Calculated properties

At the DFT-LDA level, Al1 B2 N3 in Cm (at 2.5 GPa) shows an average volume per atom of 8.3 A^3/atom.
According to r2SCAN+rVV10, Ba2BeIn2Se6 in Cc has an average volume per atom of 29.9 A^3/atom.